First-principles data

We ran r2SCAN+D3(BJ) on Hf2Sn2S7Se in P3m1 and found that its unit cell volume is 277.2 Å³ and its number of formula units Z is 1.